Computed values

r2SCAN+rVV10 run on K2PbSeS [P21/m] finished: effective electron mass in the b direction = 0.20 mₑ, effective electron mass at 10° to the [101] direction = 1.6 mₑ, effective electron mass at 7° to the [10−1] direction = 5.8 mₑ